Simulation summary

| Formula | Space group | System | Functional | Remark | Result |
|---|---|---|---|---|---|
| epsilon-titanium monoxide (TiO) | - | -2.4% (101̄0) biaxial strain | PBEsol+DMFT | - | Sommerfeld constant 0.552 mJ/(mol K²) |
| rhombohedral Y₃ZnPO₃F₂ | No. 166 | - | r2SCAN, harmonic | - | upper-to-lower edge frequency ratio of the lowest phonon band gap (r2SCAN, 1 if no gap) 1; vibrational zero-point energy at the r²SCAN level 52.0 meV per atom; phonon entropy at 298 K calculated with r2SCAN 228 J/(mol K) |
| orthorhombic Hf₂V₂CN₂ | No. 44 | - | PBEsol+DMFT | - | Sommerfeld constant 16.093 mJ/(mol K²) |
| rhombohedral Ta₂Ti₃Ge | No. 166 | - | PBEsol+DMFT | - | Sommerfeld constant 20.772 mJ/(mol K²) |
| cubic Li₇Mg | No. 225 | - | DFT (r2SCAN) | - | E_hull 2 meV per atom; cohesive energy 1.60 eV/atom; density of states at the Fermi level 0.50 per eV per atom; γ_bare 9.36 mJ/(mol K²); crystallographic density D_x 0.73 g/cm^3 |
| monoclinic Y₄RuZn | No. 15 | - | DFT (r2SCAN) | - | E_hull 38 meV per atom; cohesive energy 4.33 eV/atom; density of states at the Fermi level 0.81 per eV per atom; γ_bare 11.40 mJ/(mol K²); crystallographic density D_x 5.50 g/cm^3 |
| cubic TiTaNbRh | No. 216 | - | PBEsol+DMFT | - | Sommerfeld constant 10.508 mJ/(mol K²) |
| CsRhGe | P4/nmm | - | r2SCAN+rVV10 | - | E_hull 0.0 meV per atom; cohesive energy 3.98 eV/atom; density of states at the Fermi level 0.38 per eV per atom; γ_bare 2.70 mJ/(mol K²); crystallographic density D_x 4.85 g/cm^3 |
| cubic HfIn₃N₄ | No. 221 | - | PET-OMAD-S (machine-learned potential) | - | mean linear thermal expansivity at 300 K 14.84 ×10⁻⁶ K⁻¹; thermodynamic Grüneisen parameter γ_th at 300 K 2.878; heat capacity at 300 K under constant pressure 177.92 J/(mol K); absolute entropy at 298.15 K 202.96 J/(mol K) |
| cubic Ni₃Pd | No. 221 | cell parameters taken from Ni₃Fe | PBEsol+DMFT | - | Sommerfeld constant 76.00 mJ/(mol K²) |
| amorphous Se₂₉Te₂₇S₂₆Ge₁₈ | - | - | r2SCAN+rVV10 | a learned potential made the glass | phonon entropy at 300 K 4.87 k_B per atom; vibrational zero-point energy 29.6 meV per atom |
| tetragonal Ti₃Ru₄Al | No. 139 | (100)-oriented surface, 6.4 Å thick layer | PBEsol+DMFT | - | Sommerfeld constant 17.240 mJ/(mol K²) |